DFT results

With r2SCAN+SOC, we obtain for Sr3In2As4 (space group Pnnm, orthorhombic) a band gap Eg including spin-orbit coupling (r2SCAN) of 0.49 eV.
Calculations on WMoTeSe3 (space group P3m1, trigonal) with r2SCAN+SOC yield a band gap Eg including spin-orbit coupling (r2SCAN) of 0.60 eV.